Computed values

orthorhombic HfCrAl (space group Imma) / DFT (r2SCAN) (remark: With all its spins parallel, the crystal lies 251 meV per spin above this order in r2SCAN, which is far more than in the model. So its spins don't follow the model, and none of these values can be relied on) / paramagnetic Curie–Weiss temperature: 2190 K
monoclinic SrLaCoRuO6 (space group Pc) / r2SCAN+U / hull distance: 0.0 meV/atom / D_calc: 6.49 g/cm3